{"formula": "Ce5Si4", "sg": "P4_12_12, No. 92", "xc": "r2SCAN", "atomic volume [Å^3/atom]": 26.2}